At the r2SCAN+rVV10 level, cubic RbSrHgBi (F-43m) shows an electron band mass of 0.20 m_e.

At the r2SCAN level, tetragonal Co2Al3 (I4/mmm) shows a formation energy from the elements of -0.5 eV/atom.

At the r2SCAN+rVV10 level, trigonal TlTmCdCl6 (P-31c) shows an electron band mass of 0.74 m_e.

According to PET-OMat-S (machine-learned potential), orthorhombic TaPtSi (Cmcm) has a min. optical phonon freq. at Γ (imag. as negative) of 34.32 cm-1.

According to r2SCAN, SrAu2ZnAl (I-4m2) has a principal EFG component Vzz at the Sr site of 3.79 ×10²¹ V/m², an asymmetry parameter η of the Sr EFG tensor of 0.00, a Sr quadrupolar coupling constant CQ (absolute value) of 28.0 MHz, a highest nuclear quadrupole resonance frequency of strontium of 4.66 MHz, a principal EFG component Vzz at the Zn site of 1.29 ×10²¹ V/m² and an asymmetry parameter η of the Zn EFG tensor of 0.00.

At the r2SCAN+rVV10 with HSE06 band edges level, the cubic HoAuSn(100)/orthorhombic SrZnO2(101) heterointerface (remark: 4f levels left out) shows a valence-band offset (HoAuSn minus SrZnO2) of 3.41 eV and a conduction-band offset (HoAuSn minus SrZnO2) of -0.409 eV.

At the r2SCAN with HSE06 band edges level, the H interstitial in monoclinic Cs2C2O4 (dicesium oxalate) (P2_1/c) shows a (+/-) CTL above the VBM of 3.07 eV and a (+/-) CTL below the CBM of 2.84 eV.

At the r2SCAN+rVV10 level, WMo3Te2S6 (P-6m2) (at 600 K) (remark: metallic, and in good metals electrons carry most of the heat; the lattice part leaves out scattering by electrons, so may be too high) shows an a-axis lattice thermal conductivity of a single 100 nm grain of 21 W/(m·K), a b-axis κph within one 100 nm crystallite of 21 W/(m·K) and a c-axis lattice thermal conductivity of a single 100 nm grain of 0.23 W/(m·K).

At the r2SCAN+rVV10 level, monoclinic HfSnF6 (P2/c) shows a modulus of rigidity (G) of 27.5 GPa, a modulus of elasticity of 69.9 GPa, a Poisson's ratio ν of 0.27, a ρ of 6.41 g/cm³, a bulk modulus of 40.2 GPa and a universal anisotropy index (5G_V/GR + KV/KR − 6) of 1.7.

According to r2SCAN+rVV10, the (110) facet of cubic TbSb (terbium monoantimonide) (Fm-3m) (outermost layer half a plane of TbSb, subsurface TbSb) has a shift of the outer Tb atoms toward the vacuum, relative to the slab midplane of -0.27 Å and a shift of the outer Sb atoms toward the vacuum, relative to the slab midplane of 0.06 Å.

At the r2SCAN level, In3GaAlP5 (Cm) (at 2 GPa) shows a min. optical phonon freq. at Γ (imag. as negative) of 63.48 cm-1, a mean clamped-ion dielectric constant of 8.948 and an orientationally averaged refractive index in the long-wavelength limit of 2.991.

According to LDA, orthorhombic MnCoPtNi (Pmmm) ((001) in-plane biaxial strain of +1.5%, no out-of-plane cell relaxation) has an electronic DOS in a window of about ±0.2 eV centered on the Fermi energy of 1.429 states/eV per atom, an average band velocity magnitude at EF of 2.397 10⁵ m/s, a spin polarisation in the vicinity of the Fermi level of -20.48 % and a largest single-site spin moment (m_max) of 3.337 μ_B.